Calculations on Ca4Au [Pm-3m] with GGA-PBEsol yield a unit-cell volume (5 atoms) of 186.9 Å³.

With r²SCAN+rVV10, we obtain for SnHg2Ag3CsAs4Se12 [P1] a cell volume of 648.6 Å³ and a number of formula units Z of 1.